## TiIrCu (No. 63)
r2SCAN results
N(EF) including spin-orbit coupling: 0.68 per eV per atom
E_coh (SOC): 5.51 eV per atom

## Mn2Pd5Au5 (No. 12)
r2SCAN results
N(EF) including spin-orbit coupling: 0.30 per eV per atom